When SrMgNH in R3m is calculated with PET-OMAD-S (machine-learned potential), the unit cell volume (hexagonal axes) is 176.9 Å³, the number of formula units Z is 3 and the volume per atom is 14.74 Å³. When ZrFeAl in Amm2 is calculated with DFT (r2SCAN), the volume of the unit cell is 387.8 Å³ and the number of atoms in the cell is 24. We ran DFT (PBEsol) on Mg3ZnO4 in R-3m and found that its conventional cell volume (hexagonal axes, 24 atoms) is 226.5 Å³. When Hg3S2O7 in C2 is calculated with r2SCAN+D4, the cell volume is 432.7 Å³ and the number of formula units Z is 2.